First-principles data

r²SCAN+U gives sodium barium vanadium fluoride (NaBaVF₆) [P312] a rigidity modulus of 18.6 GPa, an E-modulus of 49.9 GPa, a Poisson's ratio of 0.34, a mass per unit volume of 3.66 g/cm³, a bulk modulus of 51.6 GPa and an A^U of 1.9. DFT (r2SCAN) gives intermetallic Ta₃W₂Mo₃ [Immm] a rigidity modulus of 113 GPa, an E-modulus of 296 GPa, a Poisson's ratio of 0.31, a mass per unit volume of 15.1 g/cm³, a bulk modulus of 260 GPa and an A^U of 0.24. DFT (r2SCAN) gives NaO3 [Imm2] a rigidity modulus of 12.2 GPa, an E-modulus of 32.1 GPa, a Poisson's ratio of 0.32, a mass per unit volume of 2.28 g/cm³, a bulk modulus of 26.5 GPa and an A^U of 1.1. r²SCAN+rVV10 gives ikunolite (Bi₄S₃) a rigidity modulus of 16 GPa and an E-modulus of 42 GPa. DFT (r2SCAN) predicts that intermetallic V₂NiGa [Immm] has a rigidity modulus of 71.0 GPa, an E-modulus of 184 GPa, a Poisson's ratio of 0.30, a mass per unit volume of 7.46 g/cm³, a bulk modulus of 153 GPa and an A^U of 2.7. DFT (r2SCAN) predicts that 9R copper has a rigidity modulus of 57.2 GPa, an E-modulus of 154 GPa, a Poisson's ratio of 0.34, a mass per unit volume of 9.22 g/cm³, a bulk modulus of 164 GPa and an A^U of 0.48. Measurements on Cu (Fm-3m) find a shear modulus of 45 GPa (approximate) and a density of 8900 kg/m³ (300 K). Measurements on Cu (fcc, Fm-3m) find a Young's modulus of 117 GPa, a Poisson's ratio of 0.33 (approximate) and a bulk modulus of 140 GPa. r²SCAN+rVV10 gives C₁₁H₉ClCuN₉ [P2₁/m] a rigidity modulus of 7.3 GPa, an E-modulus of 19.2 GPa, a Poisson's ratio of 0.32, a mass per unit volume of 1.95 g/cm³, a bulk modulus of 16.4 GPa and an A^U of 5.6. DFT (r2SCAN) gives lithium beryllium phosphide (LiBeP) [P4/nmm] a rigidity modulus of 46 GPa and an E-modulus of 112 GPa. r²SCAN+rVV10 predicts that intermetallic Ba₃Pt₂Bi₄ [C2/m] has a rigidity modulus of 18.4 GPa, an E-modulus of 48.7 GPa, a Poisson's ratio of 0.32, a mass per unit volume of 9.08 g/cm³, a bulk modulus of 41.6 GPa and an A^U of 1.8. r²SCAN+rVV10 gives C₂₆H₃₄Ag₂N₁₀O₆ [P1̄] a rigidity modulus of 7.5 GPa, an E-modulus of 19.8 GPa, a Poisson's ratio of 0.32, a mass per unit volume of 1.90 g/cm³, a bulk modulus of 14.0 GPa and an A^U of 6.4. r²SCAN+rVV10 gives bismuth copper sulfide (Bi₅CuS₈) [F4̄3m] a rigidity modulus of 6.3 GPa, an E-modulus of 18.4 GPa, a Poisson's ratio of 0.45, a mass per unit volume of 6.14 g/cm³, a bulk modulus of 62.0 GPa and an A^U of 0.84. DFT (r2SCAN) gives intermetallic CoGa₃ [P4₂/mnm] a rigidity modulus of 70.6 GPa, an E-modulus of 175 GPa, a Poisson's ratio of 0.24, a mass per unit volume of 7.28 g/cm³, a bulk modulus of 112 GPa and an A^U of 0.20. DFT (r2SCAN) predicts that intermetallic RhPtCuZn [F4̄3m] has a rigidity modulus of 61.5 GPa, an E-modulus of 168 GPa, a Poisson's ratio of 0.36, a mass per unit volume of 13.3 g/cm³, a bulk modulus of 206 GPa and an A^U of 4.2. DFT (r2SCAN) predicts that silicon (Si) [Imma] has a rigidity modulus of 63 GPa and an E-modulus of 154 GPa. As measured, Si (Fd-3m) has a shear modulus of 66.2 GPa. As measured, Si (diamond, Fd-3m) has a Young's modulus of 169 GPa (298 K, in the (111) plane). DFT (r2SCAN) predicts that Ti2FeNi [Fm-3m] (no spin) has a rigidity modulus of 56.7 GPa and an E-modulus of 155 GPa. DFT (r2SCAN) gives intermetallic Ni₃RhPt₂ [P4/mmm] a rigidity modulus of 103 GPa, an E-modulus of 270 GPa, a Poisson's ratio of 0.31, a mass per unit volume of 14.3 g/cm³, a bulk modulus of 234 GPa and an A^U of 0.52.